r²SCAN run on trigonal BaLaCu₂Ge₂ (P3̄m1, no. 164) finished: resistivity from phonons at 300 K (in the basal plane) = 24.14 μΩ cm, resistivity from phonons at 300 K (along c) = 313.5 μΩ cm, electron-phonon coupling constant λ = 0.313, electrons' mean free path at 300 K = 7.687 nm
GGA-PBEsol run on bct In finished: resistivity from phonons at 300 K (in the basal plane) = 7.311 μΩ cm, resistivity from phonons at 300 K (along c) = 7.577 μΩ cm, electron-phonon coupling constant λ = 0.858, electrons' mean free path at 300 K = 10.11 nm; vs observed: resistivity 8.33 μΩ cm (in the basal plane, 298 K), resistivity 8 μΩ cm (tetragonal, single crystal, along c, 298 K), electron–phonon coupling constant 0.805 (tunnelling)
r²SCAN run on tetragonal YTiSi (P4/nmm, no. 129) finished: resistivity from phonons at 300 K (in the basal plane) = 53.31 μΩ cm, resistivity from phonons at 300 K (along c) = 113.7 μΩ cm, electron-phonon coupling constant λ = 0.362, electrons' mean free path at 300 K = 3.207 nm
r²SCAN run on tetragonal TiPd₆In (P4/mmm, no. 123) finished: resistivity from phonons at 300 K (in the basal plane) = 13.02 μΩ cm, resistivity from phonons at 300 K (along c) = 25.41 μΩ cm, electron-phonon coupling constant λ = 0.216, electrons' mean free path at 300 K = 20.09 nm
r²SCAN run on Nb4B2SnGe (P-6m2) finished: resistivity from phonons at 300 K (in the basal plane) = 31.89 μΩ cm, resistivity from phonons at 300 K (along c) = 36.78 μΩ cm, electron-phonon coupling constant λ = 0.371, electrons' mean free path at 300 K = 5.885 nm
r²SCAN run on tetragonal SrAgPdGe₂ (I4̄m2, no. 119) finished: resistivity from phonons at 300 K (in the basal plane) = 26.35 μΩ cm, resistivity from phonons at 300 K (along c) = 12.94 μΩ cm, electron-phonon coupling constant λ = 0.485, electrons' mean free path at 300 K = 7.037 nm
r²SCAN run on rhombohedral BaCu₂Si (R3̄m, no. 166) finished: resistivity from phonons at 300 K (in the basal plane) = 17.92 μΩ cm, resistivity from phonons at 300 K (along c) = 76.30 μΩ cm, electron-phonon coupling constant λ = 0.492, electrons' mean free path at 300 K = 7.864 nm
r²SCAN run on rhombohedral Ta₃N₂ (R3̄c, no. 167) finished: resistivity from phonons at 300 K (in the basal plane) = 49.34 μΩ cm, resistivity from phonons at 300 K (along c) = 42.80 μΩ cm, electron-phonon coupling constant λ = 0.781, electrons' mean free path at 300 K = 2.877 nm
r²SCAN run on TaIrAl (I4mm) finished: resistivity from phonons at 300 K (in the basal plane) = 34.71 μΩ cm, resistivity from phonons at 300 K (along c) = 20.73 μΩ cm, electron-phonon coupling constant λ = 0.550, electrons' mean free path at 300 K = 5.270 nm
GGA-PBEsol run on rhombohedral W₄Rh (R3̄m, no. 166), on the lattice of Nb4Rh (remark: doubtful) finished: resistivity from phonons at 300 K (in the basal plane) = 103.2 μΩ cm, resistivity from phonons at 300 K (along c) = 69.05 μΩ cm, electron-phonon coupling constant λ = 1.776, electrons' mean free path at 300 K = 1.091 nm
GGA-PBEsol run on hexagonal MoCoSi (P6̄2m, no. 189) (remark: doubtful) finished: resistivity from phonons at 300 K (in the basal plane) = 109.7 μΩ cm, resistivity from phonons at 300 K (along c) = 161.7 μΩ cm, electron-phonon coupling constant λ = 0.351, electrons' mean free path at 300 K = 1.982 nm